Simulation summary

HSE06+SOC gives hole-type charge carriers in wurtz-kesterite Li₂Se₄SnZn a Seebeck coefficient at 900 K and a carrier concentration of 1e+18 cm⁻³ of 678 μV/K, a Seebeck coefficient at 900 K and a carrier concentration of 1e+19 cm⁻³ of 481 μV/K, a Seebeck coefficient at 900 K and a carrier concentration of 1e+20 cm⁻³ of 287 μV/K and a Seebeck coefficient at 900 K and a carrier concentration of 1e+21 cm⁻³ of 112 μV/K.
r2SCAN with HSE06 band edges gives N_{Se} in CoPSe (#61) (in the growth that favours it most) (remark: further charges may be stable) a midgap formation energy of 3.14 eV.